First-principles data

Formula; Space group; Case; Theory; Surface V_Te formation energy [eV]
Y3SiTe6; C2/m; element: Te; r2SCAN+D4; 2.33